Calculated properties

Formula; Symmetry; Case; Method; Remark; Result
ZrFe2Si2 (zirconium iron silicide); I4/mmm; in the GdFe2Si2 lattice; DFT (PBEsol); -; "mean nearest-neighbour distance 2.420 Å; average Zr-site bond length (18 nearest neighbors) 3.110 Å"
Fr2ZrW3O12 (francium zirconium tungsten oxide); C2; Al_Zr center, growth conditions most conducive to defect formation; r²SCAN with HSE06 band edges; further charges may be stable; energy of defect formation with the Fermi level at the gap centre 0.86 eV
Ag4BiF10 (silver bismuth fluoride); I4/m; -; hybrid DFT (HSE06); -; calculated energy band gap 0.00 eV
MgGaF5; Immm; -; DFT (r2SCAN); -; "electron density-of-states effective mass 0.52 mₑ; conduction band effective density of states Nc at room temperature 9.5e+18 cm^-3; energy offset of the second conduction band from the first 4.44 eV; effective mass of holes 3.5 mₑ; hole DOS effective mass 3.9 mₑ; effective density of states for holes at room temperature 1.9e+20 cm^-3"
V3SeBr7; Cm; -; r²SCAN+U+rVV10; -; "Curie point temperature 33 K; magnetic transition temperature (MFA) 82 K; Curie–Weiss temperature 82 K; spin-wave bandwidth 39 meV; spin-wave stiffness coefficient 29 meV Å²; exchange stiffness parameter 0.24 pJ/m"
GeSi7; P-43m; -; DFT (PBEsol); -; atomic volume 20.3 Å3/atom
Zn4Cu3Ag intermetallic; R-3m; -; SevenNet-0 (machine-learned potential); -; formation energy from the elements -0.04 eV per atom
LaMg2Ga2 intermetallic; I4/mmm; -; DFT (r2SCAN); metallic, and in good metals electrons carry most of the heat; "K/G 1.30; longitudinal elastic wave velocity (vl) 5.02 km s⁻¹; shear wave velocity 3.09 km s⁻¹; mean acoustic wave velocity 3.41 km s⁻¹; TD 358 K; minimum lattice thermal conductivity 0.77 W/(m·K)"
Co2CuGe2; Pmma; -; DFT (r2SCAN); -; "ratio of the second-largest to the largest principal plasma energy 0.64; solar absorptance αs (flat surface) 47 %; T_vis (daylight, 10 nm thick film) 34 %; −ε1/ε2 at 633 nm 0.00; reflectivity at 633 nm 45 %; polarization contrast in reflectance at 633 nm 5 points"
Heusler Co2MnSi; -; +1.5% (110) biaxial strain; PBEsol+DMFT; -; "largest paramagnetic-state d-shell local moment at long times 3.332 μ_B; maximum instantaneous local moment of a d shell 3.526 μ_B"
Y2TeO6; P21/c; -; DFT (r2SCAN); -; "one-dimensional rms displacement of Y atoms at 298 K 0.072 Å; one-dimensional rms displacement of Te atoms at 298 K 0.062 Å; one-dimensional rms displacement of O atoms at 298 K 0.086 Å"
Na5GdMo4O16 (sodium gadolinium molybdenum oxide); I41/a; -; DFT (r2SCAN); -; "fully spin-polarised energy range at the top of the valence band 0.02 eV; opposite-spin CBM relative to the overall CBM 0.01 eV"
orthorhombic BiInO3(100)/tetragonal SrS2(112); -; -; r²SCAN+rVV10; -; "work of separation 1.35 J m⁻²; closest atomic contact across the interface 2.42 Å; interface dipole 0.614 eV"
HfPtSi2 (hafnium platinum silicide); Cmcm; -; DFT (r2SCAN); -; atomic volume 16.1 Å3/atom
bixbyite Y2O3; -; Ge_Y-O_i associate; DFT (r2SCAN); the host may rearrange around Ge_Y–O_i(+3); pairing energy (positive means attraction) for Ge_Y^{+} + O_i^{2+} ⇌ (Ge_Y–O_i)^{3+} 0.48 eV
TiPdIn2 intermetallic; P4/mmm; -; DFT (r2SCAN); metallic, and in good metals electrons carry most of the heat; "K/G 2.28; longitudinal elastic wave velocity (vl) 4.45 km s⁻¹; shear wave velocity 2.34 km s⁻¹; mean acoustic wave velocity 2.61 km s⁻¹; TD 295 K; minimum lattice thermal conductivity 0.73 W/(m·K)"
K4Tb3ErSe8 (potassium terbium erbium selenide); R-3m; -; r²SCAN+rVV10; -; electron band mass 0.56 mₑ
Zn2Ti3O8; P4332; Li on Zn's site, in the growth that favours it most; r²SCAN with HSE06 band edges; -; "E_form at the VBM (q = +2) 0.43 eV; E_form at the VBM (q = -1) 2.84 eV"
Pd5Pt2Ga3; C2/m; -; DFT (r2SCAN); -; "modulus of rigidity (G) 57.6 GPa; E 156 GPa; Poisson's coefficient ν 0.36; density 12.7 g/cc; inverse volume compressibility 182 GPa; Ranganathan–Ostoja-Starzewski anisotropy index 0.21"
BeCu2SiTe4; I-42m; N_Te center; DD-RSH-CAM; -; "ε(0/-) − Ev 0.04 eV; Ec − ε(0/-) 0.91 eV"
orthorhombic Ba2In2O5(100) grown on cubic GaSb(100); -; -; r²SCAN+rVV10 with HSE06 band edges; -; "hole barrier from Ba2In2O5 into GaSb -1.40 eV; electron barrier from GaSb into Ba2In2O5 0.169 eV"
Pd6Ba2BAs; R-3m; -; DFT (r2SCAN); -; "ħω_p 2.45 eV; Fermi-surface rms average of vF 3.22 ×10⁵ m/s; ρ0 × λ 29.1 ×10⁻¹⁶ Ω m²"
MoAg; R-3m; -; DFT (r2SCAN); -; atomic volume 16.3 Å3/atom
La2CF; R-3m; -; DFT (r2SCAN); -; "F-site Vzz -0.36 ×10²¹ V/m²; EFG asymmetry parameter η at the F site 0.00"
spinel SnInCuS4; Imma; -; r²SCAN shifted to the HSE06 gap; -; "static refractive index n(0) 2.84; ε∞ 8.04; refractive index at 589 nm 3.08; long-wavelength birefringence 0.064; birefringence at 589 nm 0.032; optical absorption edge at 1 μm⁻¹ (direct transitions only) 1.51 eV"
C3H9IPb; P21/m; -; SG4; doubtful: it includes the strain energy of another functional's geometry; formation energy from the elements -0.06 eV per atom
brucite MgO2H2; -; -; r²SCAN+rVV10 and r²SCAN; -; "position of the strongest infrared absorption band 410 cm⁻¹; integrated intensity of the strongest infrared absorption band 1081 km/mol; ΣI_IR 2200 km/mol; ωLO,max 3844 cm⁻¹"
CsZnRhF6 (cesium zinc rhodium fluoride); Imma; -; DFT (r2SCAN); -; "average Bader volume of Cs 37.7 Å3; average Bader volume of Zn 8.4 Å3; average Bader volume of Rh 12.1 Å3; average Bader volume of F 14.0 Å3"
Sn(100) bonded to anatase-structured TiO2(101); -; -; r²SCAN+rVV10 with HSE06 band edges; -; n-type Schottky barrier height 0.19 eV
CaCoSn intermetallic; P4/nmm; -; DFT (r2SCAN); -; atomic volume 23.2 Å3/atom
RuO3 (ruthenium oxide); P6322; (11-20) face, film 4.7 angstroms in thickness; HSE12; doubtful; CBM depth below vacuum 6.47 eV
PbSnTe2 (lead tin telluride); R-3m; v_Pb center; hybrid DFT (HSE06); -; "ε(0/-) − Ev 0.00 eV; Ec − ε(0/-) 0.66 eV; ε(-/2-) − Ev 0.00 eV; Ec − ε(-/2-) 0.66 eV"